First-principles data

| Compound | Symmetry | Case | Method | Remark | Result | measured |
|---|---|---|---|---|---|---|
| cubic iron(110)/orthorhombic molybdenum trioxide (100) interface | - | - | r2SCAN+rVV10 | - | shortest interatomic distance across the interface 1.94 angstrom; interfacial dipole -1.41 eV | - |
| tetragonal In4GaP5 | I-4 | P_In^×, 30-site supercell | DD-r2SCANH | - | calculated largest energy gap near the Fermi level 0.966 eV; calculated energy separation between the highest filled and lowest empty states 0.966 eV | undoped Ga0.2In0.8P (alloy, F-43m): band gap 1.54 eV (single crystal, 300 K, direct, absorption) |
| cubic La3Sn | Pm-3m | - | r2SCAN meta-GGA | - | ΔH_f -0.56 eV atom⁻¹ | - |
| BaMg2(AsO4)2 | R-3 | holes | HSE06 + spin-orbit coupling | - | peak relaxation-time-normalized power factor at 300 K 13 ×10¹⁰ W/(m K² s); peak relaxation-time-normalized power factor at 600 K 22 ×10¹⁰ W/(m K² s); peak relaxation-time-normalized power factor at 900 K 23 ×10¹⁰ W/(m K² s) | - |
| tetragonal Hf2CoNi | P4/mmm | - | r2SCAN meta-GGA | - | ħω_p 3.72 eV; root-mean-square Fermi velocity 3.43 ×10⁵ m/s; ρλ 13.2 ×10⁻¹⁶ Ω m²; minimum unscreened plasma frequency 3.39 eV; largest principal plasma frequency 4.29 eV; ρλ product along the best axis 10.1 ×10⁻¹⁶ Ω m² | - |
| orthorhombic K3TlP2O7 | C222_1 | - | r2SCAN meta-GGA | - | ΔH_f -2.28 eV atom⁻¹ | - |
| monoclinic Ti5TaN6 | C2/m | - | r2SCAN meta-GGA | - | spectral reflectance R(λ) at 450 nm 45 %; spectral reflectance R(λ) at 550 nm 82 %; spectral reflectance R(λ) at 633 nm 89 %; spectral reflectance R(λ) at 650 nm 90 % | - |
| monoclinic Cs2Li2CeO4 | C2/m | - | r2SCAN meta-GGA | - | d_NN(Li–O) 2.00 angstrom; d_NN(Ce–O) 2.24 angstrom; d_NN(Cs–O) 3.06 angstrom | - |
| Sc3Si5 | P-62m | - | r2SCAN meta-GGA | - | ΔH_f -0.63 eV atom⁻¹ | Sc3Si5 (AlB2 type, P6/mmm): formation enthalpy -569 kJ/mol (298 K) |
| monoclinic MgCrP2O7 | C2 | - | r2SCAN + spin-orbit coupling | - | anisotropy constant K 0.56 MJ/m³; magnetic anisotropy energy (MAE) 0.42 meV per magnetic atom | - |
| rhombohedral RbNdSe2(10-14) on top of rhombohedral RbSmSe2(10-14) | - | - | r2SCAN+rVV10 with HSE06 band edges | 4f levels left out | valence band step from RbSmSe2 to RbNdSe2 -0.149 eV; conduction band step from RbSmSe2 to RbNdSe2 -0.152 eV | - |
| TiNi4Al3 | P4/mmm | - | r2SCAN meta-GGA | - | Ti 3d contribution to N(E_F) in states per eV per Ti atom 0.93; Ni 3d contribution to N(E_F) in states per eV per Ni atom 0.51; Al 3p contribution to N(E_F) in states per eV per Al atom 0.26 | - |